Simulation summary

KNa2P [Fm-3m]
functional: hybrid DFT (HSE06)
theoretical E$_{g}$ (direct): 1.681 eV
m$_{h}$* (harmonic average over directions): 0.385 m₀

monoclinic Li$_{2}$CuBiS$_{4}$ [Pc]
functional: hybrid DFT (HSE06)
theoretical E$_{g}$ (direct): 0.911 eV

orthorhombic K$_{8}$NaLi$_{3}$Sb$_{4}$ [Imm2]
functional: evGW0@PBEsol
theoretical E$_{g}$ (direct): 1.206 eV

rhombohedral Sn$_{8}$S$_{3}$SeTe$_{4}$ [R$\bar{3}$m], at the lattice parameters of Pb$_{8}$S$_{3}$SeTe$_{4}$
functional: hybrid DFT (HSE06)
theoretical E$_{g}$ (direct): 0.251 eV

monoclinic Mg$_{2}$PbGeO$_{4}$ [Cm]
functional: HSE06@PBE
theoretical E$_{g}$ (direct): 2.573 eV

trigonal CaCd$_{5}$As$_{4}$ [P$\bar{3}$m1]
functional: hybrid DFT (HSE06)
remark: doubtful
theoretical E$_{g}$ (direct): 0.366 eV

wurtzite-derived BeSiN$_{2}$, biaxial ε$_{∥}$ = -0.8%, (001) plane
functional: hybrid DFT (HSE06)
theoretical E$_{g}$ (direct): 6.656 eV

tetragonal BeMnSe$_{2}$ [I$\bar{4}$2d]
functional: hybrid DFT (HSE06)
theoretical E$_{g}$ (direct): 3.537 eV
m$_{h}$* (harmonic average over directions): 0.543 m₀
largest local magnetic moment (spin contribution): 4.444 μ_B
median photon energy of the optical transitions: 7.148 eV

tetragonal Ti$_{2}$SiGeO$_{8}$ [I$\bar{4}$m2]
functional: TPSS
theoretical E$_{g}$ (direct): 2.764 eV

Zr2NiS4 [Cm]
functional: PBE0
theoretical E$_{g}$ (direct): 1.413 eV

trigonal CsZnGaF$_{6}$ [P312], at the lattice parameters of CsZnAlF$_{6}$
functional: hybrid DFT (HSE06)
theoretical E$_{g}$ (direct): 7.540 eV

Ga7PSb6 [I-4m2]
functional: hybrid DFT (HSE06)
theoretical E$_{g}$ (direct): 0.770 eV
m$_{h}$* (harmonic average over directions): 0.102 m₀

orthorhombic Li$_{2}$NaTaSe$_{2}$S$_{2}$ [Fmm2]
functional: GW (G0W0@HSE06)
theoretical E$_{g}$ (direct): 4.502 eV

orthorhombic Sc$_{2}$LiAgS$_{4}$ [Ima2], at the lattice parameters of Sc$_{2}$LiAgSe$_{4}$
functional: r2SCANh
theoretical E$_{g}$ (direct): 2.015 eV

orthorhombic Ga$_{3}$Al$_{2}$P$_{5}$ [Imm2], (100) slab, slab thickness = 7.7 Å
functional: HSEsol
theoretical E$_{g}$ (direct): 1.988 eV

CdHg2S3 [Cc], (010) surface, 18.6 Å film
functional: HISS+SOC
theoretical E$_{g}$ (direct): 1.702 eV